{"compound": "MoNi2Al3", "space_group": "P4/mmm, tetragonal", "method": "r²SCAN", "unit cell volume (6 atoms) [Å³]": 77.18}
{"compound": "Pd3Te4", "space_group": "C2/m", "method": "SevenNet-0 (machine-learned potential)", "unit cell volume [Å³]": 336.9, "number of formula units Z": 2}